Calculated properties

a-S-Ge-Si (37 at.% Ge and 24 at.% Si, balance S)
functional: r²SCAN+rVV10
remark: a learned potential made the glass
density (d): 3.215 g cm⁻³
elastic modulus (E): 43.231 GPa
mean coordination number ⟨r⟩: 3.167
mean bond distance: 2.322 angstrom
formation energy E_f: -0.197 eV atom⁻¹

K3AuTe in Cmcm
functional: r2SCAN
theoretical density: 3.68 g cm⁻³
energy relative to the most stable decomposition products: 46 meV per atom
cohesive energy Ec: 2.47 eV atom⁻¹

InGaVO4 in Imma
functional: r2SCAN
theoretical density: 6.17 g cm⁻³
energy relative to the most stable decomposition products: 112 meV per atom
cohesive energy Ec: 5.06 eV atom⁻¹
density of states at the Fermi energy: 0.09 per eV per atom

BaCoN in Cmcm
functional: r2SCAN
theoretical density: 5.66 g cm⁻³
cohesive energy Ec: 4.38 eV atom⁻¹
density of states at the Fermi energy: 0.039 per eV per atom

a-AlZrON (32.2 at.% Al, 8.1 at.% Zr, 50.1 at.% O and 9.6 at.% N)
functional: r²SCAN+rVV10
remark: a learned potential made the glass
density (d): 3.689 g cm⁻³
elastic modulus (E): 153.961 GPa
mean number of nearest neighbours around a cation: 4.774
mean bond distance: 1.902 angstrom
formation energy E_f: -2.965 eV atom⁻¹

La6PtGa2 in P-62m
functional: r2SCAN
theoretical density: 7.28 g cm⁻³
energy relative to the most stable decomposition products: 31 meV per atom
cohesive energy Ec: 4.50 eV atom⁻¹
density of states at the Fermi energy: 0.67 per eV per atom

Au6Ag5 in Immm
functional: r2SCAN
theoretical density: 14.16 g cm⁻³
average nearest-neighbor distance ⟨dNN⟩: 2.824 angstrom
lattice parameter along the a axis: 3.943 angstrom
lattice parameter b: 8.480 angstrom
c-axis length: 12.07 angstrom
first-shell ⟨d⟩ at the Ag site: 2.906 angstrom

Mn2TiTe4 in Cmmm
functional: r2SCAN
theoretical density: 5.84 g cm⁻³
energy relative to the most stable decomposition products: 85 meV per atom
cohesive energy Ec: 3.50 eV atom⁻¹
density of states at the Fermi energy: 0.12 per eV per atom

Cr7SbO12 in R-3
functional: r²SCAN+U+rVV10
theoretical density: 5.18 g cm⁻³

RhGeS in P21/c
functional: r2SCAN
theoretical density: 6.980 g cm⁻³
average nearest-neighbor distance ⟨dNN⟩: 2.357 angstrom
lattice parameter along the a axis: 5.933 angstrom
lattice parameter b: 5.961 angstrom
c-axis length: 5.987 angstrom
conventional unit cell angle β: 111.1 °

Mn2Si3O8 in P-4
functional: r2SCAN
theoretical density: 3.02 g cm⁻³
energy relative to the most stable decomposition products: 40 meV per atom
cohesive energy Ec: 5.98 eV atom⁻¹

Tb2Co3Ge5 in Ibam
functional: r2SCAN
theoretical density: 8.84 g cm⁻³
energy relative to the most stable decomposition products: -5 meV per atom
density of states at the Fermi energy: 0.47 per eV per atom

a-SiLaON (22.6 at.% Si, 15.7 at.% La, 47.5 at.% O and 14.2 at.% N)
functional: a learned potential
mass per unit volume: 4.379 g cm⁻³
number density: 69.875 atoms/nm³
mean cation co-ordination number: 5.309

FeGa2Al in P63/mmc
functional: r2SCAN
theoretical density: 6.44 g cm⁻³
energy relative to the most stable decomposition products: 153 meV per atom
cohesive energy Ec: 3.48 eV atom⁻¹
density of states at the Fermi energy: 0.31 per eV per atom

PbAg2SnS4 in Imma
functional: r2SCAN
theoretical density: 6.588 g cm⁻³
average nearest-neighbor distance ⟨dNN⟩: 2.720 angstrom
lattice parameter along the a axis: 7.721 angstrom
lattice parameter b: 7.902 angstrom
c-axis length: 11.07 angstrom
shortest Pb nearest-neighbor distance: 2.849 angstrom

ordered In0.5Al0.5S in I4/mcm
functional: r²SCAN+rVV10
theoretical density: 3.76 g cm⁻³
energy relative to the most stable decomposition products: 80 meV per atom
cohesive energy Ec: 4.07 eV atom⁻¹

La2Y2Pt3 in I213
functional: r2SCAN
remark: elastically unstable
theoretical density: 9.69 g cm⁻³

bixbyite indium oxide in Ia-3, non-spin-polarized
functional: r²SCAN+rVV10
theoretical density: 7.10 g cm⁻³
cohesive energy Ec: 4.68 eV atom⁻¹
experimental value: In2O3 (Ia-3): cohesive energy = 4.46 eV per atom (heats of formation); In2O3 (bcc, Ia-3): density = 7.18 g/cm³

Os2HfSi in Fm-3m
functional: r2SCAN
theoretical density: 16.43 g cm⁻³
energy relative to the most stable decomposition products: 161 meV per atom
cohesive energy Ec: 7.34 eV atom⁻¹

C28H32ClCuN8S4 in I-4
functional: r²SCAN+rVV10
theoretical density: 1.47 g cm⁻³

CoGa3 in P42/mnm
functional: r2SCAN
theoretical density: 7.28 g cm⁻³
cohesive energy Ec: 3.50 eV atom⁻¹
density of states at the Fermi energy: 0.197 per eV per atom

TaZn in R-3m
functional: r2SCAN
theoretical density: 13.21 g cm⁻³
energy relative to the most stable decomposition products: 0 meV per atom
cohesive energy Ec: 4.86 eV atom⁻¹
density of states at the Fermi energy: 0.37 per eV per atom

VFe2Zn in P4/mmm
functional: r2SCAN
theoretical density: 7.59 g cm⁻³

Pu2C3-type yttrium sesquicarbide, -2% [110] uniaxial strain
functional: r2SCAN
theoretical density: 5.090 g cm⁻³
average nearest-neighbor distance ⟨dNN⟩: 1.787 angstrom
longest Y bond length in the first coordination shell: 3.089 angstrom
average transverse strain: 0.829 %
experimental value: Y2C3 (Pu2C3 type, I-43d): density = 5.09 g/cm³ (X-ray density; prepared at 70 kbar, 1300 C, X-ray diffraction)

CaLa5S8 in I-4
functional: r2SCAN
theoretical density: 4.94 g cm⁻³
energy relative to the most stable decomposition products: 21 meV per atom
cohesive energy Ec: 5.72 eV atom⁻¹
density of states at the Fermi energy: 0.53 per eV per atom

Sr2IrO5 in Pnma
functional: r2SCAN
theoretical density: 6.87 g cm⁻³
energy relative to the most stable decomposition products: 2 meV per atom
cohesive energy Ec: 5.18 eV atom⁻¹

Sc2IrPd in P4/mmm
functional: r2SCAN
theoretical density: 9.380 g cm⁻³
average nearest-neighbor distance ⟨dNN⟩: 2.804 angstrom
lattice parameter along the a axis: 3.169 angstrom
c-axis length: 6.851 angstrom
average of the 8 shortest interatomic distances from the Ir site: 2.788 angstrom

TaNbBi2P2 in Pm
functional: PBEsol
theoretical density: 10.31 g cm⁻³
average nearest-neighbor distance ⟨dNN⟩: 2.649 angstrom
lattice parameter along the a axis: 8.285 angstrom
lattice parameter b: 3.375 angstrom
c-axis length: 8.927 angstrom
conventional unit cell angle β: 103.4 °

Li7Nb9O18 in Cm
functional: r2SCAN
theoretical density: 5.43 g cm⁻³
energy relative to the most stable decomposition products: 165 meV per atom
cohesive energy Ec: 6.01 eV atom⁻¹

Sr3Ni in P6322
functional: r2SCAN
theoretical density: 3.245 g cm⁻³
average nearest-neighbor distance ⟨dNN⟩: 2.982 angstrom
lattice parameter along the a axis: 7.343 angstrom
c-axis length: 7.046 angstrom
average of the 6 shortest interatomic distances from the Ni site: 2.982 angstrom

DySi3O in P-3m1
functional: r²SCAN+rVV10
theoretical density: 4.79 g cm⁻³
energy relative to the most stable decomposition products: 12 meV per atom

BaSr3Pt5 in Cmc21
functional: r2SCAN
theoretical density: 9.89 g cm⁻³
energy relative to the most stable decomposition products: 28 meV per atom
cohesive energy Ec: 4.88 eV atom⁻¹
density of states at the Fermi energy: 0.31 per eV per atom